* CdInICl2 [P21/m, No. 11]: r2SCAN+rVV10 V/N 30.0 Å3/atom
* Ba2Zn2SbAsF2 [P4mm, No. 99]: DFT (r2SCAN) root-mean-square displacement of barium along the c axis at 298 K 0.117 Å, rms displacement of Ba perpendicular to c at 298 K 0.098 Å, root-mean-square displacement of zinc along the c axis at 298 K 0.127 Å, rms displacement of Zn perpendicular to c at 298 K 0.120 Å, root-mean-square displacement of antimony along the c axis at 298 K 0.104 Å, rms displacement of Sb perpendicular to c at 298 K 0.105 Å